formula, space group, method, result
Ti2IrSi3, P4/mmm, r2SCAN, conventional cell volume (6 atoms) 83.80 Å³
Ce2Rh3Ge5, Ibam, r2SCAN, conventional cell volume 736.0 Å³; number of atoms in the cell 40
PrBiCu2O2S2, P4mm, r2SCAN, conventional cell volume 130.8 Å³; number of atoms in the cell 8
Fe5Pd7, C2/m, r2SCAN, conventional cell volume (24 atoms) 335.8 Å³; volume per atom 13.99 Å³
CdAl2O4, Imma, r²SCAN+rVV10, conventional cell volume (Z = 4) 293.6 Å³
ordered In0.5Ga0.5S, R3m, rVV10, "conventional cell volume (hexagonal axes, 24 atoms) 593.4 Å³"
KO3Cl phase II, R3m, PET-OMAD-S (machine-learned potential), conventional cell volume (hexagonal axes) 252.8 Å³; number of atoms in the cell 15
Fe5CoPd6, Immm, EAM (force field), conventional cell volume (Z = 2) 319.7 Å³